[MS-B86bl] zinc-blende BeO: volume of the unit cell = 56.25 Å³, number of atoms in the cell = 8
[r²SCAN] rhombohedral intermetallic BaRhCu2 (R-3m): volume of the unit cell (hexagonal axes) = 259.0 Å³, number of formula units Z = 3
[GGA-PBE] Ni4GeSi (P-6m2): unit cell volume = 68.95 Å³, number of formula units Z = 1, volume per atom = 11.49 Å³
[r²SCAN] CaScSeS (R3m): unit cell volume (hexagonal axes, Z = 3) = 257.2 Å³, volume per atom = 21.43 Å³
[PBEsol0+SOC] monoclinic Tl2LiAgThO4 (Cm): volume of the conventional unit cell (18 atoms) = 339.0 Å³
[r²SCAN] Hg16Cd15TcO16Se16 (P1): unit cell volume (64 atoms) = 1373 Å³, volume per atom = 21.45 Å³
[PET-OMAD-S (machine-learned potential)] tetragonal Ti2Ge (titanium germanide) (I4/mmm): cell volume V = 93.49 Å³, number of formula units Z = 2
[PET-MAD-S 1.6 (machine-learned potential)] tetragonal Zr2WSi2 (zirconium tungsten silicide) (P4/mbm): unit cell volume (10 atoms) = 169.4 Å³, volume per atom = 16.94 Å³
[r²SCAN] Li6MnS4 (P42/nmc): unit cell volume (Z = 2) = 371.6 Å³
[r²SCAN] tetragonal intermetallic BaPd2In2 (P4/nmm): conventional cell volume = 247.5 Å³, number of atoms in the cell = 10
[r²SCAN] cubic ZrRu3B (zirconium ruthenium boride) (Pm-3m): conventional cell volume (5 atoms) = 69.10 Å³
[RPBE] tetragonal BiGeSbTe4 (I-4m2): volume of the unit cell (14 atoms) = 485.2 Å³
[r²SCAN] monoclinic Mg7Al22O40 (magnesium aluminum oxide) (Cm): unit cell volume (138 atoms) = 1292 Å³, volume per atom = 9.360 Å³
[r²SCAN] BiCo2O6 (P-31m): volume of the conventional unit cell (Z = 1) = 94.50 Å³
[HISS+SOC] hexagonal Sr3As2P (P-62m): cell volume V = 358.1 Å³, number of formula units Z = 2
[HSE] tetragonal Li2CaZrF8 (lithium calcium zirconium fluoride) (I-4): unit cell volume (24 atoms) = 276.5 Å³, volume per atom = 11.52 Å³
[LDA] Zr3PdZn2 (P4mm): unit cell volume = 105.1 Å³, number of atoms in the cell = 6
[rev-vdW-DF2] orthorhombic InGaNSb (Pmm2): cell volume = 87.53 Å³, number of atoms in the cell = 4
[r²SCAN] orthorhombic TiOF2 (C222_1): volume of the unit cell = 397.4 Å³, number of formula units Z = 8
[GGA-PBEsol] cubic PbSrHfZrO6 (F-43m): cell volume = 560.9 Å³, number of atoms in the cell = 40
[OFR2] chalcopyrite AgAlS2 (I-42d): cell volume = 333.1 Å³, number of formula units Z = 4
[GGA-PBEsol] rhombohedral C2GeSi7 (R3m): conventional cell volume (hexagonal axes) = 476.2 Å³, number of atoms in the cell = 30
[GAM] orthorhombic intermetallic TaW5Ti (Fmm2): unit cell volume (Z = 4) = 454.6 Å³, volume per atom = 16.24 Å³
[GGA-PBEsol] orthorhombic Al4BSbAs4 (Imm2): conventional cell volume = 438.5 Å³, number of atoms in the cell = 20, volume per atom = 21.93 Å³